First-principles data

| Crystal | Symmetry | Method | Remark | Result |
|---|---|---|---|---|
| CaCN2 | R-3m, #166 | DFT (PBE) | - | conventional cell volume (hexagonal axes) 178.4 Å³; number of atoms in the cell 12; volume per atom 14.86 Å³ |
| Sr2Cu3O5 (strontium copper oxide) | Cmmm, #65 | PET-OMat-S (machine-learned potential) | - | conventional cell volume (20 atoms) 271.6 Å³ |
| cubic ReO3 | Pm-3m | PET-MAD-S 1.6 (machine-learned potential) | - | conventional cell volume 52.57 Å³; number of atoms in the cell 4; volume per atom 13.14 Å³ |
| YMnIr2Al | I-4m2 | DFT (PBEsol) | not the ground state | conventional cell volume (Z = 2) 173.8 Å³ |
| CdSe (cadmium selenide) | P6_3/mmc, #194 | PET-OMat-S (machine-learned potential) | - | conventional cell volume 96.25 Å³; number of atoms in the cell 4 |
| Ne | Pm-3n, #223 | SevenNet-l3i5+D3(BJ) (machine-learned potential) | - | conventional cell volume 168.1 Å³; number of atoms in the cell 8 |
| Ge18SnSi | Cm | PET-OMat-S (machine-learned potential) | - | conventional cell volume 973.2 Å³; number of atoms in the cell 40 |
| Cu6P3As | R-3m, #166 | DFT (PBEsol) | - | conventional cell volume (hexagonal axes, 30 atoms) 466.1 Å³ |
| Fe4GaAlB4 (iron gallium aluminum boride) | Cmmm, #65 | DFT (PBEsol) | - | conventional cell volume (20 atoms) 178.8 Å³; volume per atom 8.940 Å³ |
| Hf | Cm, #8 | DFT (r2SCAN) | - | conventional cell volume 1749 Å³; number of atoms in the cell 78 |
| PdNi3B2 (palladium nickel boride) | Fmm2, #42 | DFT (r2SCAN) | - | conventional cell volume (Z = 4) 225.1 Å³ |
| hexagonal HfB2 | - | hybrid DFT (HSE06) | - | conventional cell volume (3 atoms) 29.61 Å³; volume per atom 9.870 Å³ |
| Pd2Si (palladium silicide) | P6_3/mmc, #194 | rSCAN | - | conventional cell volume (Z = 2) 84.88 Å³; volume per atom 14.15 Å³ |
| ScAsO3 | R3m, #160 | DFT (PBEsol) | - | conventional cell volume (hexagonal axes, Z = 3) 216.1 Å³; volume per atom 14.41 Å³ |
| K4CoMo3O12 (potassium cobalt molybdenum oxide) | P-1, #2 | r2SCAN+U | - | conventional cell volume 701.2 Å³; number of atoms in the cell 40 |
| MoSi (molybdenum silicide) | Pm-3m, #221 | DFT (LDA) | - | conventional cell volume 27.10 Å³; number of formula units Z 1 |
| Sc-Zr compound Sc4Zr | Cmmm, #65 | DFT (r2SCAN) | - | conventional cell volume (Z = 2) 244.3 Å³; volume per atom 24.43 Å³ |
| HfNbC2 | P-6m2 | DFT (PBE) | - | conventional cell volume 47.40 Å³; number of formula units Z 1 |
| CuAsTe | Pnma, #62 | r2SCANh | - | conventional cell volume (12 atoms) 295.4 Å³ |
| MgAg2SiTeS3 | Cm, #8 | DFT (r2SCAN) | - | conventional cell volume 378.2 Å³; number of atoms in the cell 16; volume per atom 23.64 Å³ |
| InAuSb (indium gold antimonide) | F-43m, #216 | DFT (LDA) | - | conventional cell volume (Z = 4) 294.3 Å³ |
| Cs2RbNbOF5 | I4mm, #107 | DFT (LDA) | - | conventional cell volume (Z = 2) 381.4 Å³; volume per atom 19.07 Å³ |
| SnGe3Se3S | Amm2, #38 | hybrid DFT (HSE06) | - | conventional cell volume 372.6 Å³; number of atoms in the cell 16 |
| Al4TeSe2S | P3m1, #156 | PBE+D3(BJ) | - | conventional cell volume (8 atoms) 201.1 Å³ |
| HfZr2TiSi4 | Pmm2 | MACE-MPA-0 (machine-learned potential) | - | conventional cell volume 137.3 Å³; number of formula units Z 1; volume per atom 17.16 Å³ |
| Ga4PSb3 | R3m, #160 | DFT (PBEsol) | - | conventional cell volume (hexagonal axes) 632.8 Å³; number of formula units Z 3 |
| TiAl3-type TaPd3 | - | r2SCAN+SOC | - | conventional cell volume 121.5 Å³; number of formula units Z 2; volume per atom 15.19 Å³ |
| GeBiSe3 | R-3 | MACE-MPA-0+D3(BJ) (machine-learned potential) | - | conventional cell volume (hexagonal axes, Z = 6) 824.5 Å³; volume per atom 27.48 Å³ |
| Ti2ZnN (titanium zinc nitride) | R-3m, #166 | r2SCAN+D3(BJ)-ATM | - | conventional cell volume (hexagonal axes) 153.3 Å³; number of atoms in the cell 12; volume per atom 12.78 Å³ |
| La-Li-In compound LaLi2In | Fm-3m, #225 | DFT (r2SCAN) | - | conventional cell volume (16 atoms) 361.7 Å³ |
| CsScMo2O8 (cesium scandium molybdenum oxide) | P-3m1, #164 | DFT (r2SCAN) | - | conventional cell volume 238.6 Å³; number of atoms in the cell 12 |
| CuAl5S8 (copper aluminum sulfide) | F-43m, #216 | DFT (r2SCAN) | - | conventional cell volume (56 atoms) 986.7 Å³ |